Crystal & Space group & Functional & Remark & Result \\
\hline
BaSnBi$_2$ intermetallic & Cmcm & r2SCAN & - & volume of the unit cell (16 atoms) 564.8 Å³ \\
Sc$_2$NiZn$_{16}$ intermetallic & R3m & r2SCAN & - & volume of the conventional unit cell (hexagonal axes) 835.6 Å³; number of atoms in the cell 57 \\
Ru$_5$Pt intermetallic & P$\bar{6}$2m & r2SCAN & - & volume of the conventional unit cell (Z = 1) 82.56 Å³ \\
Ge$_2$MoSi$_2$W & P1 & SevenNet-l3i5 (machine-learned potential) & - & unit cell volume 87.12 Å³; number of atoms in the cell 6; volume per atom 14.52 Å³ \\
SSn$_2$Te & R$\bar{3}$m & SevenNet-0 (machine-learned potential) & - & volume of the conventional unit cell (hexagonal axes, 12 atoms) 343.8 Å³ \\
Cd3MnSe4 & R3m & PET-OMat-S (machine-learned potential) & not the ground state & conventional cell volume (hexagonal axes) 691.5 Å³; number of atoms in the cell 24 \\
yttrium nickel antimonide (Y$_2$NiSb$_4$) & P$\bar{4}$m2 & r2SCAN+rVV10 & - & unit cell volume 172.3 Å³; number of formula units Z 1 \\
scandium aluminum carbide (Sc$_5$Al$_3$C) & P6$_3$/mcm & r2SCAN & - & unit cell volume 353.3 Å³; number of formula units Z 2 \\
Ca2HfVSb4 & P2/m & r2SCAN & - & cell volume V 216.3 Å³; number of atoms in the cell 8 \\
AsIn$_3$PSb & Cm & HSE06 & - & unit cell volume 710.7 Å³; number of formula units Z 4 \\
double hexagonal close-packed lanthanum & - & CHGNet 0.3.0 (machine-learned potential) & - & volume of the unit cell 150.9 Å³; number of atoms in the cell 4 \\
aluminum gallium vanadium oxide (AlGaV$_2$O$_8$) & Cm & MACE-MPA-0 (machine-learned potential) & - & volume of the unit cell 276.7 Å³; number of atoms in the cell 24; volume per atom 11.53 Å³ \\